Simulation summary

monoclinic CuAgSi₄P₆ (Cm, #8) was studied in SOGGA, where its unit-cell volume equals 436.8 Å³ and its number of atoms in the cell equals 24.
tetragonal Cs₂TcF₇ (P4/nmm, #129) was studied in r²SCAN, where its cell volume equals 444.2 Å³ and its number of atoms in the cell equals 20.
Within N12, tetragonal Mg₄CuAl (I422, #97) is found to have a unit cell volume (Z = 2) of 229.1 Å³.
cubic La₁₂Ni₆Pb (Im3̄, #204) was studied in r²SCAN, where its unit cell volume (38 atoms) equals 1079 Å³.
LuCuSi (P63mc) was studied in r²SCAN, where its unit-cell volume (Z = 2) equals 102.6 Å³.
tetragonal Co₅Se₄I₂ (P4̄m2, #115) was studied in r2SCAN+rVV10, where its unit-cell volume (Z = 1) equals 266.4 Å³ and its volume per atom equals 24.22 Å³.
Within PET-MAD-S 1.6 (machine-learned potential), hexagonal ZrNiGa (P6̄2m, #189) is found to have a unit cell volume of 140.7 Å³ and a number of atoms in the cell of 9.
hexagonal PbF₂ (P6₃mc, #186) was studied in r2SCANh, where its unit cell volume (Z = 2) equals 100.4 Å³.
orthorhombic Sr₂SnS₃F₂ (Pnma, #62) was studied in AM05, where its volume of the conventional unit cell (32 atoms) equals 666.2 Å³.
Within r²SCAN, tetragonal ordered Zr₀.₅Ti₀.₅Pd (P4/mmm, #123) is found to have a unit cell volume (4 atoms) of 68.09 Å³.
Within r2SCAN+rVV10, orthorhombic Rb₂AgSnBr₅ (Cmc2₁, #36) is found to have a volume of the conventional unit cell (36 atoms) of 1183 Å³.
Within GGA-PBEsol, hexagonal AgLaO₂ (P6₃/mmc, #194) is found to have a volume of the unit cell (8 atoms) of 123.8 Å³.